DFT results

Mg7Ba6H26 (Immm, #71) was studied in r2SCAN meta-GGA, where its energy above the ground-state hull equals 0.0 meV per atom, its atomization energy per atom equals 2.67 eV/atom and its ρ_calc equals 3.31 g/cm3. Within HSE06 hybrid DFT, CoPt2Pd (P4/mmm) is found to have a lowest optical phonon frequency at Γ (imaginary shown as negative) of 69.84 cm^-1. Within r2SCAN+rVV10, BiAg2BaSb (P4/nmm, #129) is found to have an absolute value of eQV_zz/h at the bismuth nucleus of 624 MHz, a max. NQR freq. (Bi) of 104 MHz, a zz component of the Sb electric-field-gradient tensor in its principal axis system of 4.49 ×10²¹ V/m², an EFG asymmetry (Sb) of 0.00, an absolute value of eQV_zz/h at the antimony nucleus of 58.9 MHz and a max. NQR freq. (Sb) of 17.7 MHz. Pd3Cu2Au2 (C2/m) was studied in r2SCAN meta-GGA, where its electron occupation of the 4d subshell per palladium atom equals 9.4, its barycentre of the filled part of the Pd 4d band referenced to the Fermi energy equals -2.28 eV, its electron occupation of the 3d subshell per copper atom equals 9.8, its barycentre of the filled part of the Cu 3d band referenced to the Fermi energy equals -2.14 eV, its electron occupation of the 5d subshell per gold atom equals 9.7 and its barycentre of the filled part of the Au 5d band referenced to the Fermi energy equals -4.36 eV. Within r2SCAN meta-GGA, GaPtCoTi (F-43m, #216) is found to have an unscreened Drude plasma energy of 1.76 eV, a lowest plasmon energy of 15.03 eV, an onset of interband transitions of 0.84 eV, a fraction of incident sunlight absorbed by an opaque specimen of 50 %, a luminous transmittance of a 10 nm thick film of 16 % and an interband ε2 averaged over 800–2500 nm of 12. ordered In0.25Ga0.5Al0.25Sb (C2/m, #12) was studied in vdW-DF-C09, where its formation energy per atom equals 0.03 eV/atom. Within r2SCAN meta-GGA, KLaF4 (P4/mmm, #123) (on the lattice of LaAgF4) is found to have an isotropic shear modulus μ (Hill approximation) of 32.85 GPa, a Young's modulus (Voigt–Reuss–Hill average) of 87.11 GPa, a single-crystal elastic constant C11 of 159.2 GPa, a single-crystal elastic constant C12 of 61.56 GPa and a single-crystal elastic constant C13 of 55.91 GPa. Holes in Al2BaTe2Se2 (Cccm, #66) was studied in HSE06 with spin–orbit coupling, where its Seebeck coefficient S at T = 300 K and doping concentration 1e+18 cm⁻³ equals 512 μV K⁻¹, its Seebeck coefficient S at T = 300 K and doping concentration 1e+19 cm⁻³ equals 316 μV K⁻¹, its Seebeck coefficient S at T = 300 K and doping concentration 1e+20 cm⁻³ equals 138 μV K⁻¹ and its Seebeck coefficient S at T = 300 K and doping concentration 1e+21 cm⁻³ equals 30 μV K⁻¹. Within r2SCAN meta-GGA, AuLaO2 (P63/mmc, #194) is found to have an effective mass of holes in the a–b plane of 9.4 m₀ and a hole effective mass along the c axis of 0.75 m₀. SnYLa2N (P4/mmm, #123) was studied in r2SCAN+rVV10, where its formation energy per atom equals -1.17 eV/atom. A dilute boron atom occupying a nitrogen lattice site (B_{N}) in rock-salt VN (Fm-3m, #225) was studied in r2SCAN meta-GGA, where its ΔH_sol at saturation equals 1.59 eV and its volume change equals 0.7 Å³ per solute atom. Within r2SCAN+rVV10, ScZnRbTe3 (Cmcm, #63) is found to have an absolute value of eQV_zz/h at the zinc nucleus of 5.95 MHz, a max. NQR freq. (Zn) of 1.62 MHz, a zz component of the Sc electric-field-gradient tensor in its principal axis system of 1.96 ×10²¹ V/m², an EFG asymmetry (Sc) of 0.26, an absolute value of eQV_zz/h at the scandium nucleus of 10.4 MHz and a max. NQR freq. (Sc) of 2.22 MHz. the (010) Hg2CdS3 surface (Imm2, #44) (12.4 Å film) was studied in r2SCAN meta-GGA, where its surface ionisation energy equals 6.05 eV. Within r2SCAN+U, Co(VO)2(PO4)2·4H2O (P-1, #2) is found to have a zz component of the Co electric-field-gradient tensor in its principal axis system of -14.5 ×10²¹ V/m², an EFG asymmetry (Co) of 0.21, an absolute value of eQV_zz/h at the cobalt nucleus of 147 MHz, a max. NQR freq. (Co) of 31.4 MHz, a zz component of the V electric-field-gradient tensor in its principal axis system of 10.7 ×10²¹ V/m² and an EFG asymmetry (V) of 0.00. Within r2SCAN+rVV10, YSe3 (Cmcm) is found to have an interlayer d-spacing of the bulk of 12.16 Å and a distance of closest approach between atoms of different layers of 4.03 Å. Al3NiLa3Ge2 (P-62m, #189) was studied in r2SCAN meta-GGA, where its magnetic moment equals 0.00 μB per atom. Within r2SCAN meta-GGA, PdRuLa2C (P4/mmm, #123) is found to have an average net Bader charge per La atom of 1.55 e, an average net Bader charge per Ru atom of -0.43 e, an average net Bader charge per Pd atom of -1.24 e and an average net Bader charge per C atom of -1.43 e. Within r2SCAN+U, K4CoP2O8 (C2/m, #12) is found to have a magnetic moment of 0.20 μB per atom. Within r2SCAN+rVV10, Cmcm InBr(010) on Fd-3m Ge(100) is found to have an interfacial work of separation of 0.784 J/m^2, a shortest nearest-neighbor distance across the interface of 2.66 Å and an interface dipole of -0.538 eV. Within r2SCAN with spin–orbit coupling, VSrO3Cl (Pnma, #62) is found to have a VB spin splitting of 0.00 meV, a valence-band linear Rashba/Dresselhaus spin-splitting coefficient of 0.00 eV Å, a spin-splitting energy ΔE (CB) of 0.00 meV and a conduction-band spin-splitting constant α of 0.00 eV Å. RhFeLi3O5 (P-1, #2) was studied in r2SCAN+U, where its first-neighbor distance r(Rh–O) equals 1.96 Å, its first-neighbor distance r(Fe–O) equals 1.97 Å and its first-neighbor distance r(Li–O) equals 2.06 Å. Within r2SCAN+rVV10, C6H11AlCl2O (P-1, #2) is found to have an energy separation ΔE to the next valence band of 0.06 eV. CsAgO (I4/mmm) was studied in r2SCAN+rVV10, where its mean atoms-in-molecules (AIM) basin volume for Cs equals 35.7 Å3, its mean atoms-in-molecules (AIM) basin volume for Ag equals 27.1 Å3 and its mean atoms-in-molecules (AIM) basin volume for O equals 14.7 Å3. Within TM, Al8Co2Fe (Immm, #71) (remark: not the ground state) is found to have a magnetic moment of 0.09 μB per atom. SiTe2 (I4/mcm, #140) (at 4.5 GPa) was studied in r2SCAN meta-GGA, where its density of electronic states g(E) within roughly 0.2 eV on either side of the Fermi level equals 0.349 states/eV per atom. Within r2SCAN+rVV10 with HSE06 band edges, P42/mnm MnO2(101) on I41/a SrAu2O4(110) is found to have a ΔEv (MnO2 relative to SrAu2O4) of -0.03 eV and a ΔEc (MnO2 relative to SrAu2O4) of -1.38 eV. Within r2SCAN meta-GGA, Al5CoHf (P4/mmm, #123) is found to have a modulus of rigidity of 86.3 GPa, a modulus of elasticity in tension of 210 GPa, a lateral contraction ratio ν of 0.22, a ρ_calc of 5.61 g/cm3, an inverse volume compressibility of 124 GPa and a universal anisotropy of 0.09. the (001) scheelite-type ZnSrF4 surface (outermost layer 2 F, subsurface SrZn, from the bulk band edges) was studied in r2SCAN meta-GGA, where its surface ionisation energy equals 8.65 eV. Within r2SCAN meta-GGA, Au3Ag (Cmmm, #65) is found to have a zz component of the Ag electric-field-gradient tensor in its principal axis system of 2.43 ×10²¹ V/m² and an EFG asymmetry (Ag) of 0.01. Mg2Si3GeO10 (P-1) was studied in MACE-MPA-0 (machine-learned potential), where its formation energy per atom equals -2.69 eV/atom. MnCoCsCl6 (C2, #5) was studied in HSE06 hybrid DFT, where its calculated smallest valence-to-conduction band separation at the same k-point equals 1.66 eV. Within r2SCAN+rVV10, KSmTe2 (R-3m) is found to have a modulus of rigidity of 20 GPa and a modulus of elasticity in tension of 49 GPa.